{"compound": "Rb₂SeCl₆", "space_group": "Fm-3m", "system": "hole transport", "method": "HSE06 + SOC", "largest ratio of power factor to scattering time at room temperature [×10¹⁰ W/(m K² s)]": 22, "largest ratio of power factor to scattering time at 600 K [×10¹⁰ W/(m K² s)]": 31, "largest ratio of power factor to scattering time at 900 K [×10¹⁰ W/(m K² s)]": 34}
{"compound": "MoSeS (molybdenum sulfoselenide)", "space_group": "P-3m1", "system": "n-type conduction", "method": "r²SCAN + SOC", "remark": "The undoped crystal's own electrons and holes change the coefficient by 10 μV/K or more up to 10¹⁹ per cm³ at 900 K, and the second set's often at heavier doping and lower temperature too. Those values hang on the gap, and on giving electrons and holes the same relaxation time. r2SCAN usually makes a gap too narrow. HSE06 gives these bands a gap of 1.29 eV", "largest ratio of power factor to scattering time at room temperature [×10¹⁰ W/(m K² s)]": 35, "largest ratio of power factor to scattering time at 600 K [×10¹⁰ W/(m K² s)]": 71, "largest ratio of power factor to scattering time at 900 K [×10¹⁰ W/(m K² s)]": 89}
{"compound": "Ba2MgAsP", "space_group": "Cmc21", "system": "holes", "method": "r²SCAN + SOC", "largest ratio of power factor to scattering time at room temperature [×10¹⁰ W/(m K² s)]": 7.0, "largest ratio of power factor to scattering time at 600 K [×10¹⁰ W/(m K² s)]": 18, "largest ratio of power factor to scattering time at 900 K [×10¹⁰ W/(m K² s)]": 25}
{"compound": "Ba₃Ga₂Sb₄", "space_group": "C2/m", "system": "n-type conduction", "method": "HSE06 + SOC", "largest ratio of power factor to scattering time at room temperature [×10¹⁰ W/(m K² s)]": 0.82, "largest ratio of power factor to scattering time at 600 K [×10¹⁰ W/(m K² s)]": 2.4, "largest ratio of power factor to scattering time at 900 K [×10¹⁰ W/(m K² s)]": 3.8}
{"compound": "KPt₂Se₃", "space_group": "R-3m", "system": "n-type conduction", "method": "r²SCAN + SOC", "remark": "The undoped crystal's own electrons and holes change the coefficient by 10 μV/K or more up to 10¹⁸ per cm³ at 900 K, and the second set's often at heavier doping and lower temperature too. Those values hang on the gap, and on giving electrons and holes the same relaxation time. r2SCAN usually makes a gap too narrow. HSE06 gives these bands a gap of 1.44 eV", "largest ratio of power factor to scattering time at room temperature [×10¹⁰ W/(m K² s)]": 8.3, "largest ratio of power factor to scattering time at 600 K [×10¹⁰ W/(m K² s)]": 22, "largest ratio of power factor to scattering time at 900 K [×10¹⁰ W/(m K² s)]": 37}
{"compound": "BaSr(CO₃)₂", "space_group": "C2/c", "system": "n-type conduction", "method": "r²SCAN + SOC", "largest ratio of power factor to scattering time at room temperature [×10¹⁰ W/(m K² s)]": 9.3, "largest ratio of power factor to scattering time at 600 K [×10¹⁰ W/(m K² s)]": 17, "largest ratio of power factor to scattering time at 900 K [×10¹⁰ W/(m K² s)]": 21}
{"compound": "InAlSb₂", "space_group": "I-42d", "system": "n-type conduction", "method": "HSE06 + SOC", "largest ratio of power factor to scattering time at room temperature [×10¹⁰ W/(m K² s)]": 15, "largest ratio of power factor to scattering time at 600 K [×10¹⁰ W/(m K² s)]": 53, "largest ratio of power factor to scattering time at 900 K [×10¹⁰ W/(m K² s)]": 99}
{"compound": "NaSrP", "space_group": "P-62m", "system": "hole transport", "method": "HSE06 + SOC", "(PF/τ)_max (300 K, abs(S) ≥ 100 μV/K) [×10¹⁰ W/(m K² s)]": 4.0}